r2SCAN run on AcHgH2F8 (space group P-1) finished: volume of the conventional unit cell (12 atoms) = 152.8 Å³, volume per atom = 12.73 Å³
r²SCAN+rVV10 run on Ag4HgGe2S7 (space group Cc) finished: unit cell volume (56 atoms) = 1244 Å³